Q: What does r²SCAN+rVV10 give for rhombohedral Ca1 Ga2 S2 Te2 (space group No. 166)?
A: The computed lowest direct bandgap is 1.78 eV.

Task: estimate the r²SCAN+U result for tetragonal Ge1 Mo1 O6 Sc1 (space group No. 102).
Answer: computed lowest direct bandgap 2.06 eV

Task: estimate the HSE result for Na3PaV2Te6 (space group C2/m).
Answer: computed lowest direct bandgap 1.82 eV

Task: estimate the r²SCAN+rVV10 result for orthorhombic B1 Er1 H6 (space group No. 59) (remark: 4f levels left out).
Answer: computed lowest direct bandgap 2.18 eV

Q: What does HSE give for monoclinic Cr3 Se5 Tl1 (space group No. 12)?
A: The computed lowest direct bandgap is 1.55 eV and the computed Eg (with SOC) is 1.03 eV.

Task: estimate the HSE result for rhombohedral Ce2 Mn1 S6 Sc1 (space group No. 146).
Answer: computed lowest direct bandgap 1.38 eV

Task: estimate the HSE result for rhombohedral Br8 Ge3 Mn1 (space group No. 166).
Answer: computed lowest direct bandgap 3.32 eV

Q: What does HSE give for triclinic Br8 Cu2 Tl1 (space group No. 2)?
A: The computed lowest direct bandgap is 1.47 eV and the computed Eg (with SOC) is 1.38 eV.

Q: What does HSE give for Co2(AsO4)Cl (space group P21/m)?
A: The computed lowest direct bandgap is 4.56 eV.

Task: estimate the HSE result for triclinic H1 Li1 Mn1 O7 P2 (space group No. 2).
Answer: computed lowest direct bandgap 5.45 eV

Q: What does r²SCAN give for orthorhombic Cs1 F6 Pb1 Pd1 (space group No. 74)?
A: The computed lowest direct bandgap is 1.27 eV and the computed Eg (with SOC) is 1.22 eV.

Q: What does HSE give for monoclinic As1 Ba3 Bi1 (space group No. 14)?
A: The computed lowest direct bandgap is 1.01 eV, the computed Eg (with SOC) is 0.84 eV and the computed SOC-corrected minimum direct gap is 0.93 eV.

Task: estimate the HSE result for monoclinic Mn1 O11 P4 (space group No. 14).
Answer: computed lowest direct bandgap 5.61 eV

Q: What does HSE give for orthorhombic Au1 Be1 Cs1 S2 (space group No. 67)?
A: The computed lowest direct bandgap is 2.02 eV, the computed Eg (with SOC) is 1.82 eV and the computed SOC-corrected minimum direct gap is 1.83 eV.

Q: What does HSE give for tetragonal Al2 As4 Be1 Sn1 (space group No. 121)?
A: The computed lowest direct bandgap is 1.81 eV, the crystallographic density Dx is 4.44 g cm⁻³ and the formation energy with respect to competing phases is 3 meV atom⁻¹.

Q: What does HSE give for hexagonal LiTcO4·3H2O (space group No. 186)?
A: The computed lowest direct bandgap is 5.08 eV and the computed Eg (with SOC) is 5.05 eV.